Calculated properties

Q: What does r2SCAN meta-GGA give for the 237Np Mössbauer parameters of monoclinic NpLiNa2Cl8 (P2/m)?
A: The δ(Np) relative to NpAl2 is -25 mm/s.

Task: estimate the HSE06 + SOC result for monoclinic ordered Bi2Se0.5S2.5 (C2/m).
Answer: intrinsic electrical conductivity divided by the relaxation time at room temperature 0.00096 ×10¹⁸ per Ω m s, intrinsic electrical conductivity divided by the relaxation time at 600 K 0.21 ×10¹⁸ per Ω m s and intrinsic electrical conductivity divided by the relaxation time at 900 K 1.6 ×10¹⁸ per Ω m s

Task: estimate the B1WC result for monoclinic Cd3S2Te (Cm) (P1 site ordering).
Answer: computed energy band gap 1.33 eV

Task: estimate the HSE06 hybrid DFT result for the (201) monoclinic La2O4 surface (C2/m) (O-terminated, with La beneath, from the bulk band edges).
Answer: surface electron affinity χ 0.47 eV

Task: estimate the HSE06 hybrid DFT result for rhombohedral TlCmTe2 (R-3m).
Answer: computed smallest direct band-gap energy Eg,dir 1.10 eV and computed Eg (with SOC) 0.93 eV

Task: estimate the r2SCAN+rVV10 result for P4/mmm TiAl(110) on R-3m Ba2NF(10-14).
Answer: closest atomic contact across the interface 1.85 Å and interfacial dipole 3.17 eV

Task: estimate the r2SCAN + SOC result for p-type conduction in cubic HgKF3 (Pm-3m) (remark: The undoped crystal's own electrons and holes change the coefficient by 10 μV/K or more up to 10¹⁸ per cm³ at 900 K, and the second set's often at heavier doping and lower temperature too. Those values hang on the gap, and on giving electrons and holes the same relaxation time. r2SCAN usually makes a gap too narrow. HSE06 gives these bands a gap of 2.16 eV).
Answer: Seebeck coefficient (1e+18 cm⁻³ doping, 900 K) 453 μV K⁻¹, Seebeck coefficient (1e+19 cm⁻³ doping, 900 K) 566 μV K⁻¹, Seebeck coefficient (1e+20 cm⁻³ doping, 900 K) 373 μV K⁻¹ and Seebeck coefficient (1e+21 cm⁻³ doping, 900 K) 175 μV K⁻¹

Q: What does r2SCAN+rVV10 shifted to the HSE06 gap give for UO2(OH)2 (Cmce)?
A: The real part of the refractive index for E ∥ a at 589 nm is 1.95, the refractive index for 589 nm light polarised parallel to the b-axis is 2.09 and the RI at 589 nm (along c) is 1.91.
In the lab, UO2(OH)2 (β, Pbca) shows a refractive index of 1.78 (at 589 nm, greatest principal value).

Task: estimate the DFT (PBEsol) result for monoclinic AuAgIr8 (P2/m).
Answer: K0 313 GPa

Task: estimate the r2SCAN meta-GGA result for the Ti5Si3–Si(111) interface, with interfacial In.
Answer: interfacial energy per unit area (γ_int) 1.08 J/m^2

Q: What does r2SCAN+rVV10 give for monoclinic GeSb (C2/m) (300 K)?
A: The median vg (heat carriers, lowest-κ direction) is 0.81 km s⁻¹ and the median phonon scattering time for heat-carrying modes in the direction of poorest heat conduction is 40 ps.

Q: What does r2SCAN+U+rVV10 give for monoclinic MnHgBr3 (C2/m)?
A: The largest sphere-integrated spin magnetic moment is 4.51 μ_B.

Task: estimate the r2SCAN meta-GGA result for monoclinic K2PtC4N4I2 (P2_1/c).
Answer: Pugh's ductility index (B/G) 1.56, P-wave velocity VP 2.54 km s⁻¹, S-wave velocity VS 1.49 km s⁻¹, average sound velocity 1.65 km s⁻¹, θD 175 K and minimum lattice thermal conductivity 0.39 W/mK

Q: What does r2SCAN+SOC give for Ga3AlSb3N (Pmm2)?
A: The N(E) within ~0.4 eV of EF is 0.109 states/eV per atom.

Q: What does r2SCAN meta-GGA give for chalcopyrite FeCuS2?
A: The highest magnetic moment on any atom is 3.36 μ_B, the μ0M is 0.00 T and the FM stabilisation energy against the most favourable competing order is -392 meV per magnetic atom.
Experiment gives it an ordered moment of 3.85 μB (for Fe).

Task: estimate the r2SCAN+rVV10 result for orthorhombic Sr4AsS2 (Cmcm).
Answer: electron count per formula unit in the interstitial region 0.32